Computed values

* CaMg5Ni2 (space group Immm): r2SCAN Ni quadrupolar coupling constant C_Q (absolute value) 2.08 MHz, max. NQR freq. (Ni) 1.06 MHz
* BaPtBi (space group C2/m): r2SCAN+rVV10 Bi quadrupolar coupling constant C_Q (absolute value) 471 MHz, max. NQR freq. (Bi) 74.7 MHz
* K8OI3Cl3 (space group R-3m): r2SCAN+rVV10 I quadrupolar coupling constant C_Q (absolute value) 109 MHz, max. NQR freq. (I) 29.1 MHz, main component V_zz of the EFG tensor at Cl 0.74 ×10²¹ V/m², η_Q(Cl) 0.99, Cl quadrupolar coupling constant C_Q (absolute value) 1.47 MHz, max. NQR freq. (Cl) 0.845 MHz
* RbHgTaBr6 (space group P-31c): r2SCAN+rVV10 Ta quadrupolar coupling constant C_Q (absolute value) 184 MHz, max. NQR freq. (Ta) 39.5 MHz, main component V_zz of the EFG tensor at Br 19.4 ×10²¹ V/m², η_Q(Br) 0.11, Br quadrupolar coupling constant C_Q (absolute value) 145 MHz, max. NQR freq. (Br) 72.5 MHz
* RbNaZnS2 (space group C2/c): r2SCAN+rVV10 Na quadrupolar coupling constant C_Q (absolute value) 2.67 MHz, max. NQR freq. (Na) 1.34 MHz, main component V_zz of the EFG tensor at Zn -2.60 ×10²¹ V/m², η_Q(Zn) 0.27, Zn quadrupolar coupling constant C_Q (absolute value) 7.67 MHz, max. NQR freq. (Zn) 2.27 MHz
* Sc2Pt5Al (space group Pbam): r2SCAN Al quadrupolar coupling constant C_Q (absolute value) 5.28 MHz, max. NQR freq. (Al) 1.42 MHz
* La2MgRh3As4 (space group P-4m2): r2SCAN Mg quadrupolar coupling constant C_Q (absolute value) 0.276 MHz, max. NQR freq. (Mg) 0.083 MHz
* LiCrGe2O6 (space group P21/c): r2SCAN+U Cr quadrupolar coupling constant C_Q (absolute value) 5.36 MHz, max. NQR freq. (Cr) 2.79 MHz
* Ca2CoRhN2 (space group Pmmm): r2SCAN Co quadrupolar coupling constant C_Q (absolute value) 17.7 MHz, max. NQR freq. (Co) 3.78 MHz, main component V_zz of the EFG tensor at Rh -14.3 ×10²¹ V/m², η_Q(Rh) 0.09
* LaHf2Fe9 (space group R-3m): r2SCAN Hf quadrupolar coupling constant C_Q (absolute value) 383 MHz, max. NQR freq. (Hf) 82.1 MHz
* NiReF6 (space group R-3): r2SCAN+U Re quadrupolar coupling constant C_Q (absolute value) 105 MHz, max. NQR freq. (Re) 31.5 MHz, main component V_zz of the EFG tensor at F 13.2 ×10²¹ V/m², η_Q(F) 0.29
* MgTa2Ru3 (space group P4/mmm): r2SCAN Ta quadrupolar coupling constant C_Q (absolute value) 633 MHz, max. NQR freq. (Ta) 136 MHz
* LiGe2MoO6 (space group C2/c): r2SCAN+U Ge quadrupolar coupling constant C_Q (absolute value) 37.6 MHz, max. NQR freq. (Ge) 6.25 MHz, main component V_zz of the EFG tensor at Mo -2.32 ×10²¹ V/m², η_Q(Mo) 0.79, Mo quadrupolar coupling constant C_Q (absolute value) 1.23 MHz, max. NQR freq. (Mo) 0.338 MHz
* ZrVSe4 (space group C2/m): r2SCAN+rVV10 V quadrupolar coupling constant C_Q (absolute value) 3.28 MHz, max. NQR freq. (V) 0.681 MHz
* ZrTaZn6 (space group P4/mmm): r2SCAN Ta quadrupolar coupling constant C_Q (absolute value) 658 MHz, max. NQR freq. (Ta) 141 MHz
* Sc2ZrSi2 (space group P4/mbm): r2SCAN Zr quadrupolar coupling constant C_Q (absolute value) 38.8 MHz, max. NQR freq. (Zr) 11.6 MHz, main component V_zz of the EFG tensor at Si -2.45 ×10²¹ V/m², η_Q(Si) 0.56
* Mg2CuIn2 (space group Ibam): r2SCAN Cu quadrupolar coupling constant C_Q (absolute value) 12.5 MHz, max. NQR freq. (Cu) 7.02 MHz, main component V_zz of the EFG tensor at In -9.81 ×10²¹ V/m², η_Q(In) 0.92, In quadrupolar coupling constant C_Q (absolute value) 183 MHz, max. NQR freq. (In) 28.3 MHz
* Hf4GaP (space group I422): r2SCAN Ga quadrupolar coupling constant C_Q (absolute value) 58.8 MHz, max. NQR freq. (Ga) 29.4 MHz, main component V_zz of the EFG tensor at P 3.47 ×10²¹ V/m², η_Q(P) 0.00